Simulation summary

Formula; Symmetry; Functional; Result
trigonal Ba2TeCl2; P-3m1, no. 164; r2SCAN+rVV10; "per-atom electron population of the occupied Cl(3p) states 5.8; Cl 3p-band center vs. VBM (occupied states) -3.08 eV"
SrMn6O12; C2/m; r2SCAN+U; "per-atom electron population of the occupied Mn(3d) states 4.8; Mn 3d-band center vs. VBM (occupied states) -5.00 eV; per-atom electron population of the occupied O(2p) states 5.0; O 2p-band center vs. VBM (occupied states) -4.38 eV"
monoclinic Sr2La6Cu7FeO20; Pm, no. 6; r2SCAN+U; "per-atom electron population of the occupied La(5d) states 1.2; La 5d-band center vs. VBM (occupied states) -3.37 eV; per-atom electron population of the occupied La(4f) states 0.2; La 4f-band center vs. VBM (occupied states) -2.32 eV; per-atom electron population of the occupied Cu(3d) states 9.2; Cu 3d-band center vs. VBM (occupied states) -4.10 eV"
rhombohedral Pb2NiPdO6; R3, no. 146; r2SCAN+U; "per-atom electron population of the occupied Pb(6s) states 1.5; Pb 6s-band center vs. VBM (occupied states) -6.57 eV; per-atom electron population of the occupied Pb(6p) states 0.9; Pb 6p-band center vs. VBM (occupied states) -4.23 eV; per-atom electron population of the occupied Ni(3d) states 8.2; Ni 3d-band center vs. VBM (occupied states) -3.96 eV"
tetragonal Hf2PdCu3Al2; P-4m2, no. 115; DFT (r2SCAN); "per-atom electron population of the occupied Hf(5d) states 3.3; occupied Hf 5d band centre relative to E_F -2.97 eV; per-atom electron population of the occupied Pd(4d) states 9.2; occupied Pd 4d band centre relative to E_F -4.20 eV; per-atom electron population of the occupied Cu(3d) states 9.7; occupied Cu 3d band centre relative to E_F -3.82 eV"
orthorhombic RaSrMgSb2; Cmc21, no. 36; r2SCAN+rVV10; "per-atom electron population of the occupied Sb(5s) states 1.8; Sb 5s-band center vs. VBM (occupied states) -8.40 eV; per-atom electron population of the occupied Sb(5p) states 4.9; Sb 5p-band center vs. VBM (occupied states) -1.50 eV"
tetragonal Li2GaAlTe4; I-4, no. 82; r2SCAN+rVV10; "per-atom electron population of the occupied Te(5p) states 4.6; Te 5p-band center vs. VBM (occupied states) -1.77 eV"
SrLaZn3; Cmcm; DFT (r2SCAN); "per-atom electron population of the occupied La(5d) states 2.6; occupied La 5d band centre relative to E_F -1.29 eV; per-atom electron population of the occupied La(4f) states 0.1; occupied La 4f band centre relative to E_F -0.81 eV; per-atom electron population of the occupied Zn(3d) states 10; occupied Zn 3d band centre relative to E_F -7.30 eV"
tetragonal Hf4RhCu; P4/mmm, no. 123; DFT (r2SCAN); "per-atom electron population of the occupied Hf(5d) states 3.1; occupied Hf 5d band centre relative to E_F -1.85 eV; per-atom electron population of the occupied Rh(4d) states 8.3; occupied Rh 4d band centre relative to E_F -3.19 eV; per-atom electron population of the occupied Cu(3d) states 9.7; occupied Cu 3d band centre relative to E_F -3.39 eV"
triclinic Ba2Cu2VF12; P-1, no. 2; r2SCAN+U; "per-atom electron population of the occupied F(2p) states 5.7; F 2p-band center vs. VBM (occupied states) -3.48 eV"
tetragonal Sr2Pd4GeSi3; P-4m2, no. 115; DFT (r2SCAN); "per-atom electron population of the occupied Si(3p) states 3.0; occupied Si 3p band centre relative to E_F -3.10 eV"
monoclinic Na3PaPu2Te6; C2/m, no. 12; r2SCAN+rVV10; "per-atom electron population of the occupied Te(5s) states 1.6; occupied Te 5s band centre relative to E_F -11.39 eV; per-atom electron population of the occupied Te(5p) states 4.6; occupied Te 5p band centre relative to E_F -2.99 eV"